Computed values

Ag3Bi3ZrSe8 in R-3m by r²SCAN+rVV10 -> bulk modulus divided by modulus of rigidity 2.64, longitudinal acoustic velocity 3.43 km/s, shear-wave speed cs 1.72 km/s, average sound speed v_avg 1.93 km/s, Debye characteristic temperature 195 K, lower limit of lattice thermal conductivity 0.44 W/(m K)